* I6PbSn2 [P-31m, No. 162]: HSE06 magnetic moment per formula unit 0.00 μB
* Mn2Pt2O7 [Fd-3m]: r2SCAN+U total magnetic moment 8.00 μB per formula unit
* Lu12Fe2Pb3 [I4/mmm]: PBE (remark: another spin order may be lower) net magnetic moment 1.31 μB per formula unit
* CaAl2Si2-type BaMg2As2 [P-3m1]: r2SCAN net magnetic moment 0.00 μB/formula unit
* Mn2Si [Cmcm]: r2SCAN magnetic moment 4.8 μB/formula unit
* beta-Ag2CO3: HSE06 total spin moment per formula unit 0.00 μB
* BeF2 [P42/nmc, No. 137]: r2SCAN0 magnetic moment per formula unit 0.00 μB
* Cl2LiY [P63/mmc, No. 194]: r2SCAN+rVV10 magnetic moment per formula unit 0.00 μB
* B2CeClO4 [P-1, No. 2]: r2SCAN+U total magnetic moment per formula unit 1.00 μB
* AsS4Y5 [I4/m, No. 87]: r2SCAN total magnetic moment 0.00 μB/formula unit
* GdNbS4 [C2/c, No. 15]: PBEsol (remark: another spin order may be lower) magnetic moment per formula unit 7.00 μB
* Ba26NO26Tm [Fm-3m, No. 225]: PBEsol (remark: 4f moments left out) M_tot per f.u. 0.00 Bohr magnetons
* Th3P4-type As4Th3: LDA total magnetic moment 0.00 μB/formula unit
* Na2TlInBr4 [Amm2]: r2SCAN+rVV10 magnetic moment per formula unit 0.00 μB
* MoO12Sr6W [R-3, No. 148]: r2SCAN total spin moment 0.00 μB per formula unit
* BaO3 [Aea2, No. 41]: r2SCAN total magnetic moment 0.00 μB per formula unit
* ErInO3 [R3c, No. 161]: r2SCAN (remark: 4f moments left out) total spin moment 0.00 μB/formula unit
* Ag3Co2Cu4In [Amm2, No. 38]: HSE06 (remark: another spin order may be lower) M_tot per f.u. 3.73 Bohr magnetons
* AsSTe [P-1, No. 2]: optB86b-vdW net magnetic moment 0.00 μB/formula unit
* calcite-type BFeO3 [R-3c, No. 167]: LAK (remark: in its own antiferromagnetic order) M_tot per f.u. 0.00 Bohr magnetons
* AlCd2RbTe4 [I-42m, No. 121]: r2SCAN+rVV10 magnetic moment 0.00 μB/formula unit
* Mn3Te4 [P-43m]: r2SCAN magnetic moment 13.00 μB per formula unit
* AuH3Nb3 [Pm-3n, No. 223]: r2SCAN total spin moment 0.00 μB/formula unit
* S5Se2TeV4 [P3m1, No. 156]: rev-vdW-DF2 (remark: another spin order may be lower) total magnetic moment per formula unit 3.03 μB
* CuF6Hf [R-3, No. 148]: HSE06 (remark: another spin order may be lower) net magnetic moment 1.00 μB per formula unit
* BiILu4O4 [Cmmm, No. 65]: optB86b-vdW total spin moment 0.00 μB/formula unit
* CuInSiTe4 [I-4, No. 82]: r2SCAN+rVV10 M_tot per f.u. 0.00 Bohr magnetons
* Fe3Ni8 [C2/m, No. 12]: r2SCAN total magnetic moment 14.42 μB per formula unit
* Al3Fe3O4Se4 [R3m, No. 160]: PBEsol (remark: another spin order may be lower) M_tot per f.u. 9.15 Bohr magnetons
* Ca3In3RuSn2 [P-62m, No. 189]: r2SCAN net moment 0.00 μB/formula unit
* B2Fe3Ni [Fmm2, No. 42]: HISS magnetic moment per formula unit 8.39 μB
* AcAu3Ga2 [Pnma, No. 62]: r2SCAN net magnetic moment 0.00 μB per formula unit